Computed values

Compound & Space group & Method & Result \\
\hline
Nb3P & I-4, no. 82 & r²SCAN & Vzz(P) 2.27 ×10²¹ V/m²; quadrupole asymmetry parameter for phosphorus 0.37 \\
Sr2ScAlO5 & Cmc21, no. 36 & r²SCAN & Vzz(Sc) 2.60 ×10²¹ V/m²; quadrupole asymmetry parameter for scandium 0.75; unsigned quadrupole coupling constant (QCC) of Sc 13.8 MHz; max. NQR freq. (Sc) 2.78 MHz; Vzz(Al) 2.26 ×10²¹ V/m²; quadrupole asymmetry parameter for aluminum 0.46 \\
KSnS3 & P-1, no. 2 & r²SCAN+rVV10 & Vzz(K) 0.72 ×10²¹ V/m²; quadrupole asymmetry parameter for potassium 0.62; unsigned quadrupole coupling constant (QCC) of K 1.05 MHz; max. NQR freq. (K) 0.558 MHz; Vzz(Sn) -4.56 ×10²¹ V/m²; quadrupole asymmetry parameter for tin 0.41 \\
Zn5Al4 & I4/mmm, no. 139 & r²SCAN & Vzz(Al) -0.37 ×10²¹ V/m²; quadrupole asymmetry parameter for aluminum 0.01; unsigned quadrupole coupling constant (QCC) of Al 1.33 MHz; max. NQR freq. (Al) 0.399 MHz \\
MnPd9Bi2 & P4/mmm, no. 123 & r²SCAN & Vzz(Mn) 0.63 ×10²¹ V/m²; quadrupole asymmetry parameter for manganese 0.00; unsigned quadrupole coupling constant (QCC) of Mn 5.01 MHz; max. NQR freq. (Mn) 1.50 MHz; Vzz(Bi) 3.34 ×10²¹ V/m²; quadrupole asymmetry parameter for bismuth 0.00 \\
AuInS2 & Pnma, no. 62 & r²SCAN+rVV10 & Vzz(In) 14.4 ×10²¹ V/m²; quadrupole asymmetry parameter for indium 0.11; unsigned quadrupole coupling constant (QCC) of In 269 MHz; max. NQR freq. (In) 44.8 MHz \\
LaYCuAg & P4mm, no. 99 & r²SCAN & Vzz(Cu) 0.06 ×10²¹ V/m²; quadrupole asymmetry parameter for copper 0.00; unsigned quadrupole coupling constant (QCC) of Cu 0.326 MHz; max. NQR freq. (Cu) 0.163 MHz; Vzz(Ag) -2.26 ×10²¹ V/m²; quadrupole asymmetry parameter for silver 0.00 \\
TiFeCoZn & Pmmm, no. 47 & r²SCAN & Vzz(Co) -2.40 ×10²¹ V/m²; quadrupole asymmetry parameter for cobalt 0.10; unsigned quadrupole coupling constant (QCC) of Co 24.4 MHz; max. NQR freq. (Co) 5.21 MHz; Vzz(Zn) 3.34 ×10²¹ V/m²; quadrupole asymmetry parameter for zinc 0.10 \\
AgAu2Al2 & P-1, no. 2 & r²SCAN & Vzz(Ag) 4.84 ×10²¹ V/m²; quadrupole asymmetry parameter for silver 0.56 \\
TiNi2Al3 & P4/mmm & r²SCAN & Vzz(Ti) 3.35 ×10²¹ V/m²; quadrupole asymmetry parameter for titanium 0.00; unsigned quadrupole coupling constant (QCC) of Ti 20.0 MHz; max. NQR freq. (Ti) 4.29 MHz; Vzz(Ni) 1.06 ×10²¹ V/m²; quadrupole asymmetry parameter for nickel 0.00 \\
Ba3Pd9SbP2 & P-3m1, no. 164 & r²SCAN & Vzz(Sb) -10.4 ×10²¹ V/m²; quadrupole asymmetry parameter for antimony 0.00; unsigned quadrupole coupling constant (QCC) of Sb 137 MHz; max. NQR freq. (Sb) 41.0 MHz; Vzz(P) 2.58 ×10²¹ V/m²; quadrupole asymmetry parameter for phosphorus 0.00 \\
GdCrS3 & Pnma, no. 62 & r²SCAN & Vzz(Gd) -2.00 ×10²¹ V/m²; quadrupole asymmetry parameter for gadolinium 0.21; unsigned quadrupole coupling constant (QCC) of Gd 61.3 MHz; max. NQR freq. (Gd) 30.9 MHz; Vzz(Cr) -2.14 ×10²¹ V/m²; quadrupole asymmetry parameter for chromium 0.67 \\
CaY2 & I4/mmm & r²SCAN & Vzz(Ca) -1.00 ×10²¹ V/m²; quadrupole asymmetry parameter for calcium 0.00; unsigned quadrupole coupling constant (QCC) of Ca 0.991 MHz; max. NQR freq. (Ca) 0.212 MHz; Vzz(Y) 3.70 ×10²¹ V/m²; quadrupole asymmetry parameter for yttrium 0.00 \\
NiCr3O6 & R3, no. 146 & r²SCAN+U & Vzz(Ni) -0.153 ×10²¹ V/m²; quadrupole asymmetry parameter for nickel 0.00; unsigned quadrupole coupling constant (QCC) of Ni 0.598 MHz; max. NQR freq. (Ni) 0.299 MHz \\
NbAsSe5 & P21/m & r²SCAN+rVV10 & Vzz(Nb) 2.56 ×10²¹ V/m²; quadrupole asymmetry parameter for niobium 0.68; unsigned quadrupole coupling constant (QCC) of Nb 19.8 MHz; max. NQR freq. (Nb) 3.17 MHz; Vzz(As) -2.73 ×10²¹ V/m²; quadrupole asymmetry parameter for arsenic 0.89 \\
Cs2RbCeCl6 & Fm-3m, no. 225 & r²SCAN+U & Vzz(Cs) 0.00 ×10²¹ V/m²; Vzz(Rb) 0.00 ×10²¹ V/m²; Vzz(Ce) 0.00 ×10²¹ V/m²; Vzz(Cl) 0.85 ×10²¹ V/m²; quadrupole asymmetry parameter for chlorine 0.00; unsigned quadrupole coupling constant (QCC) of Cl 1.69 MHz \\
formicaite (C2H2CaO4) & - & r²SCAN+rVV10 & Vzz(Ca) 2.98 ×10²¹ V/m²; quadrupole asymmetry parameter for calcium 0.34; unsigned quadrupole coupling constant (QCC) of Ca 2.94 MHz; max. NQR freq. (Ca) 0.622 MHz; Vzz(H) 2.49 ×10²¹ V/m²; quadrupole asymmetry parameter for hydrogen 0.03 \\
Ba4AgInO & Cmcm, no. 63 & r²SCAN & Vzz(O) 2.48 ×10²¹ V/m²; quadrupole asymmetry parameter for oxygen 0.15 \\
FeNi14Sb & P4/mmm, no. 123 & r²SCAN & Vzz(Fe) -1.94 ×10²¹ V/m²; quadrupole asymmetry parameter for iron 0.00; Vzz(Sb) 2.05 ×10²¹ V/m²; quadrupole asymmetry parameter for antimony 0.00; unsigned quadrupole coupling constant (QCC) of Sb 27.0 MHz; max. NQR freq. (Sb) 8.09 MHz \\
Sr2Eu(AsO4)2 & R-3m, no. 166 & r²SCAN & Vzz(Sr) -7.91 ×10²¹ V/m²; quadrupole asymmetry parameter for strontium 0.00; unsigned quadrupole coupling constant (QCC) of Sr 58.3 MHz; max. NQR freq. (Sr) 9.72 MHz; Vzz(Eu) -25.1 ×10²¹ V/m²; quadrupole asymmetry parameter for europium 0.00 \\
ZrIrSi2 & Cmcm & r²SCAN & Vzz(Zr) 4.81 ×10²¹ V/m²; quadrupole asymmetry parameter for zirconium 0.47; unsigned quadrupole coupling constant (QCC) of Zr 20.5 MHz; max. NQR freq. (Zr) 5.90 MHz \\
Li2MnI5 & Cm, no. 8 & r²SCAN+U+rVV10 & Vzz(Li) -0.031 ×10²¹ V/m²; quadrupole asymmetry parameter for lithium 0.57; unsigned quadrupole coupling constant (QCC) of Li 0.030 MHz; max. NQR freq. (Li) 0.016 MHz; Vzz(Mn) 1.25 ×10²¹ V/m²; quadrupole asymmetry parameter for manganese 0.12 \\
CsAcCdTe3 & Cmcm & r²SCAN+rVV10 & Vzz(Ac) 8.22 ×10²¹ V/m²; quadrupole asymmetry parameter for actinium 0.26 \\
CaYIn4 & Pmmm, no. 47 & r²SCAN & Vzz(Ca) -0.60 ×10²¹ V/m²; quadrupole asymmetry parameter for calcium 0.47; unsigned quadrupole coupling constant (QCC) of Ca 0.590 MHz; max. NQR freq. (Ca) 0.124 MHz; Vzz(Y) -4.51 ×10²¹ V/m²; quadrupole asymmetry parameter for yttrium 0.06 \\
RbPu4O12 & P-1, no. 2 & r²SCAN+U & Vzz(Rb) 2.78 ×10²¹ V/m²; quadrupole asymmetry parameter for rubidium 0.78; unsigned quadrupole coupling constant (QCC) of Rb 8.98 MHz; max. NQR freq. (Rb) 4.92 MHz \\
YRh4Zn8 & I4/mmm, no. 139 & r²SCAN & Vzz(Y) 5.81 ×10²¹ V/m²; quadrupole asymmetry parameter for yttrium 0.00; Vzz(Rh) -11.1 ×10²¹ V/m²; quadrupole asymmetry parameter for rhodium 0.20 \\
ThCoSi3 & I4mm, no. 107 & r²SCAN & Vzz(Th) 6.72 ×10²¹ V/m²; quadrupole asymmetry parameter for thorium 0.00; unsigned quadrupole coupling constant (QCC) of Th 505 MHz; max. NQR freq. (Th) 152 MHz; Vzz(Co) -1.08 ×10²¹ V/m²; quadrupole asymmetry parameter for cobalt 0.00 \\
Na2Cr2NpS6 & C2/m, no. 12 & r²SCAN & Vzz(Na) -0.57 ×10²¹ V/m²; quadrupole asymmetry parameter for sodium 0.39; unsigned quadrupole coupling constant (QCC) of Na 1.43 MHz; max. NQR freq. (Na) 0.733 MHz; Vzz(Cr) -0.77 ×10²¹ V/m²; quadrupole asymmetry parameter for chromium 0.40 \\
Sc11Mg9Zn4 & Cmmm & r²SCAN & Vzz(Zn) -1.92 ×10²¹ V/m²; quadrupole asymmetry parameter for zinc 0.58; unsigned quadrupole coupling constant (QCC) of Zn 5.65 MHz; max. NQR freq. (Zn) 1.60 MHz \\
Sr2Au4ZnAl3 & P-4m2 & r²SCAN & Vzz(Sr) 1.38 ×10²¹ V/m²; quadrupole asymmetry parameter for strontium 0.87; unsigned quadrupole coupling constant (QCC) of Sr 10.2 MHz; max. NQR freq. (Sr) 1.59 MHz; Vzz(Zn) 3.85 ×10²¹ V/m²; quadrupole asymmetry parameter for zinc 0.00 \\
Sc5ZrIr4 & P4/mmm, no. 123 & r²SCAN & Vzz(Zr) 5.42 ×10²¹ V/m²; quadrupole asymmetry parameter for zirconium 0.00; unsigned quadrupole coupling constant (QCC) of Zr 23.1 MHz; max. NQR freq. (Zr) 6.92 MHz \\
Sc11Cu4Al9 & Cmmm, no. 65 & r²SCAN & Vzz(Cu) 2.06 ×10²¹ V/m²; quadrupole asymmetry parameter for copper 0.48; unsigned quadrupole coupling constant (QCC) of Cu 10.9 MHz; max. NQR freq. (Cu) 5.68 MHz \\